First-principles data

| Crystal | Symmetry | Functional | Remark | Result |
|---|---|---|---|---|
| CaMnF6 | R-3 | revPBE0 | doubtful: it relaxed to a cell whose proportions differ from the given one's by over 8% | total magnetic moment 3.00 μB/formula unit |
| CuGe4P3 | R3m | DFT-PBE | - | net magnetic moment 0.00 μB/formula unit |
| Mn3Pt12Al | P-6m2 | DFT-PBE | another spin order may be lower | total magnetic moment 11.73 μB/formula unit |
| ZrRuCoGe | P42/mmc | DFT-PBEsol | another spin order may be lower | total moment μ_tot 0.96 μB per formula unit |